Formula & Symmetry & Case & Functional & Remark & Result & observed \\
\hline
Sc$_2$TaWC$_4$ & P2/m, #10 & - & r2SCAN & - & real permittivity ε′ at 633 nm 6.8; ε″(633 nm) 17 & - \\
SrCaAgF$_5$ & Pna2$_1$, #33 & - & r2SCAN & - & E$_{form}$ -3.43 eV per atom & - \\
Ag$_2$O$_3$ (010) [Fdd2] deposited on LaAlO$_3$ (100) [Pm$\bar{3}$m] & - & - & r2SCAN+rVV10 with HSE06 band edges & - & valence-band edge of the film above that of the substrate -0.33 eV; conduction-band edge of the film above that of the substrate -3.50 eV & - \\
LiBrF4 & I-4 & - & r2SCAN & - & lowest zone-center optical phonon frequency (negative if imaginary) 122.7 cm⁻¹; mean electronic dielectric constant ε$_∞$ 2.287; n$_{avg}$ (long-wavelength limit, mean over directions) 1.512; extraordinary minus ordinary refractive index -0.270 & - \\
CuPt-ordered GaAlAs2 & R3m & Al vacancy & HSE06 & further charges may be stable & (+1/-1) transition level above the valence band 0.59 eV; (+1/-1) transition level below the conduction band 1.12 eV; (-1/-2) double acceptor level above the valence band 0.89 eV; (-1/-2) double acceptor level below the conduction band 0.82 eV; (-2/-3) triple acceptor level above the valence band 1.13 eV; (-2/-3) triple acceptor level below the conduction band 0.58 eV & - \\
C$_{20}$H$_{17}$N$_3$ & P2$_1$, #4 & - & r2SCAN+rVV10 & - & energy separation between the two highest valence bands 0.24 eV & - \\
NiTi$_2$O$_2$(PO$_4$)$_2$ & P2$_1$/c, #14 & - & r2SCAN+U and HSE06 & - & high-frequency dielectric constant 3.66; phonon contribution to the static permittivity 7.47; refractive index (RI) 1.91; birefringence δ 0.158; normal-incidence reflectance below the band gap 0.098; electronic polarisability 19.3 Å³ per formula unit & - \\
Pt$_5$Ge & C2/m, #12 & - & PBEsol & - & V/N 15.1 Å³/atom & - \\
HfZrSn2As2 & P4mm & - & SevenNet-l3i5 (machine-learned potential) & - & V/N 21.1 Å³/atom & - \\
CrTe$_2$ & P6$_3$mc, #186 & - & r2SCAN+rVV10 & - & normalized volume derivative of the magnetic moment, (V/M)(dM/dV) 0.45; K 36.2 GPa & - \\
V2Pd8NiRu & C2/m & +0.8% uniaxial strain along [010] & PET-OMat-S (machine-learned potential) & - & lowest zone-center optical phonon frequency (negative if imaginary) -66.32 cm⁻¹ & - \\
ZnGe(PO$_4$)$_2$ & P3$_2$21, #154 & - & r2SCAN+rVV10 & - & D$_{calc}$ 3.65 g/cm3; energy above the lowest-energy combination of other phases 53 meV/atom; E$_{coh}$ 5.11 eV per atom & - \\
YZr2Ni9 & P4/mmm & - & r2SCAN & - & V/N 13.2 Å³/atom & - \\
orthorhombic CuGeO$_3$ & Pmma, #51 & XPS O 1s signal & HSE06 & - & E$_B$ referred to the valence-band maximum (VBM) 527.95 eV & - \\
FrNa$_2$NbO$_4$ & I$\bar{4}$2m, #121 & - & r2SCAN & - & electron effective mass 0.56 m0 & - \\
PtNi$_4$ & I4/m, #87 & - & LDA & doubtful: it includes the strain energy of another functional's geometry & E$_{form}$ -0.02 eV per atom & - \\
Mg$_4$Se$_3$S & Pmn2$_1$, #31 & - & r2SCAN+rVV10 & - & shear modulus G 17.5 GPa; Young's modulus 47.4 GPa; Poisson coefficient 0.35; D$_{calc}$ 3.03 g/cm3; K 53.1 GPa; universal anisotropic index 0.06 & - \\
BaIrIn6 & P4/mmm & - & r2SCAN & - & unscreened plasma frequency 4.66 eV; rms Fermi velocity ⟨v_F²⟩^(1/2) 7.84 ×10⁵ m/s; product of electrical resistivity ρ and carrier mean free path λ 18.4 ×10⁻¹⁶ Ω m²; minimum plasma frequency 3.67 eV; max. plasma freq. 5.08 eV; best-axis ρλ 15.4 ×10⁻¹⁶ Ω m² & - \\
β-Ga$_2$O$_3$ & - & (Fe$_\text{Ga}$ + C$_\text{O}$) complex & HSE06 & - & binding energy for C$_\text{O}^{+3}$ + Fe$_\text{Ga}^{0}$ ⇌ (C$_\text{O}$–Fe$_\text{Ga}$)$^{+3}$ (positive means attraction) 0.62 eV; binding energy for C$_\text{O}^{+1}$ + Fe$_\text{Ga}^{0}$ ⇌ (C$_\text{O}$–Fe$_\text{Ga}$)$^{+1}$ (positive means attraction) 0.62 eV; binding energy for C$_\text{O}^{0}$ + Fe$_\text{Ga}^{0}$ ⇌ (C$_\text{O}$–Fe$_\text{Ga}$)$^{0}$ (positive means attraction) -0.17 eV; binding energy for C$_\text{O}^{-1}$ + Fe$_\text{Ga}^{0}$ ⇌ (C$_\text{O}$–Fe$_\text{Ga}$)$^{-1}$ (positive means attraction) 0.10 eV; binding energy for C$_\text{O}^{-1}$ + Fe$_\text{Ga}^{-1}$ ⇌ (C$_\text{O}$–Fe$_\text{Ga}$)$^{-2}$ (positive means attraction) -0.25 eV & - \\
BaSrZn2Sn2 & P-3m1 & - & HSE06 & - & lowest zone-center optical phonon frequency (negative if imaginary) 59.76 cm⁻¹ & - \\
K2NiF4-type Ca$_2$GeO$_4$ & I4/mmm, #139 & - & HSE06 & - & theoretical minimum vertical gap between the valence and conduction bands 5.64 eV; theoretical band gap with SOC 5.11 eV; D$_{calc}$ 4.42 g/cm3; energy above the lowest-energy combination of other phases 133 meV/atom & density = 4.42 g/cm³ (K2NiF4 type, 298 K, X-ray density, X-ray powder diffraction) \\
Pt$_2$AuZn$_2$ & P4/mbm, #127 & - & r2SCAN & - & ħω_p (intraband, unscreened) 6.74 eV; minimum principal-axis bare plasma energy ħω_p,min 6.55 eV; quasi-static Q$_{LSPR}$ (−ε$_1$/ε$_2$) at 633 nm 0.58; solar absorptivity of the opaque material 31 %; luminous transmittance of a 10 nm thick film 29 %; spectral width of the indefinite-permittivity range 0.00 eV & - \\
WPd4Ag & Pmmm & - & PBEsol & doubtful: the cell isn't fully relaxed & V/N 14.9 Å³/atom & - \\
AgVS$_2$ & P$\bar{6}$m2, #187 & - & r2SCAN & - & in-plane (ab) electron effective mass 0.52 m0; electron m* (∥ c) 0.28 m0 & - \\